According to r²SCAN+U+rVV10, C12H16I3KMnO15 [P1] has a minimum I–I interatomic distance of 2.87 Å.

According to r²SCAN+rVV10, amorphous Hf54Al36Y10 oxide (remark: a learned potential made the glass) has a volumetric mass density of 7.230 g cm⁻³, an elastic modulus (E) of 153 GPa, a mean number of nearest neighbours around a cation of 5.81, a mean bond distance of 2.048 Å and a per-atom formation energy of -3.58 eV/atom.

At the HISS level, L12 Pt3Ga [Pm-3m] shows a lowest q = 0 optical phonon frequency ν_opt (minus sign if imaginary) of 108.2 cm-1.

At the r2SCAN level, Zr2NbAl [Cmcm] shows a C11 of 165 GPa, a C12 of 90.8 GPa, a C13 of 90.3 GPa, a C22 of 194 GPa, a C23 of 74.2 GPa and a C33 of 192 GPa.

According to r²SCAN+rVV10, the (0 1 0) Ba2SnS4 surface [P21/c] (outermost layer S, subsurface S, from the bulk band edges) has a surface IP of 5.97 eV.

At the r²SCAN+rVV10 level, Eu3P2S8 [R-3c] shows a net magnetic moment μ of 1.62 μB/atom.

According to HSE06, interstitial H (H_i) in a-Al–Hf–O (25 at.% Al, 12.5 at.% Hf and 62.5 at.% O) (remark: this method failed its lab check; a learned potential made the glass; the carrier often lies away from the defect) has a CTL standard deviation across sites, (+1/0), relative to E_VBM of 0.40 eV and a CTL standard deviation across sites, (0/-1), relative to E_VBM of 0.64 eV.

At the r²SCAN+U level, CaV4O6 [P21/m] shows an energy above the convex hull of 17 meV/atom and a ρ_calc of 4.90 g cm⁻³.

According to HSE06+D3(BJ), C18H14O2Te2 [P-1] (remark: doubtful: it includes the strain energy of another functional's geometry) has an E_f of 0.05 eV/atom.

At the r²SCAN+U level, K2AgPuCl8 [P-1] shows an E_f of -1.71 eV/atom.

At the r²SCAN+rVV10 level, hexagonal NbSe2 (0001) on a rhombohedral CuInO2 (01-12) substrate shows a shortest interfacial contact distance of 2.85 Å and an interface dipole Δ of 0.95 eV.

According to r2SCAN, Ca2Pd5Zn2In [P4/mbm] has a Re ε_r at 633 nm wavelength of -8.2 and an imaginary part of the dielectric function at 633 nm of 12.

At the r2SCAN level, MgGaBO4 [Cmcm] shows an O 2p electron count per atom (filled states) of 5.1 and an occupied O 2p band center relative to the valence band maximum of -3.17 eV.

According to PBEsol, Zr7As4 [C2/m] has a ħω_p of 2.1 eV, a v_F,rms of 0.21 ×10⁶ m/s, a sum of the spin-up and spin-down DOS at the Fermi energy of 0.73 per eV per atom, an electron–phonon coupling constant λ of 0.45, a transport electron-phonon coupling constant of 0.46 and a phonon energy at which the cumulative transport electron-phonon coupling reaches half its total of 17 meV.

At the r2SCAN level, La5Pt2Sn [I4/mcm] shows a DOS at the Fermi level of 0.83 per eV per atom.

According to r²SCAN+rVV10, Cu6PtTe6 [P-31m] has a volume per atom of 21.6 Å^3/atom.